Computed values

Q: What does r2SCAN+rVV10 give for MoK2Br6 (R-3, No. 148)?
A: The unit cell volume (hexagonal axes) is 815.6 Å³, the number of atoms in the cell is 27 and the volume per atom is 30.21 Å³.

Q: What does r²SCAN give for Os4RbCsO12 (I-4m2, No. 119)?
A: The unit cell volume is 518.7 Å³ and the number of formula units Z is 2.

Task: estimate the r²SCAN result for BeCo2B3 (P6/mmm, No. 191).
Answer: unit cell volume (Z = 3) 136.3 Å³

Q: What does GGA-PBE give for Rh3BaB2 (P6/mmm, No. 191)?
A: The unit cell volume is 85.50 Å³ and the number of formula units Z is 1.

Q: What does PET-MAD-S 1.6 (machine-learned potential) give for SnTl2HgBr4 (C2/m, No. 12)?
A: The unit cell volume (16 atoms) is 541.5 Å³ and the volume per atom is 33.84 Å³.

Task: estimate the optB88-vdW result for AuRbI3 (C2/m, No. 12).
Answer: unit cell volume (20 atoms) 826.8 Å³ and volume per atom 41.34 Å³

Q: What does PBE+U give for MnScNaO4 (Imma, No. 74)?
A: The unit cell volume (Z = 4) is 341.6 Å³.

Task: estimate the r²SCAN result for CuHgAs (P63mc).
Answer: unit cell volume 129.6 Å³ and number of formula units Z 2

Task: estimate the MACE-MPA-0 (machine-learned potential) result for Cu3S2 (R32).
Answer: unit cell volume (hexagonal axes, Z = 3) 234.1 Å³

Task: estimate the GGA-PBEsol result for InAsO4 (P3121, No. 152).
Answer: unit cell volume (18 atoms) 269.0 Å³

Task: estimate the r2SCAN+rVV10 result for K2Mo4O13 (P-1).
Answer: unit cell volume 548.3 Å³ and number of formula units Z 2

Task: estimate the r²SCAN result for Rb2Po2O5 (Imm2, No. 44).
Answer: unit cell volume (18 atoms) 349.6 Å³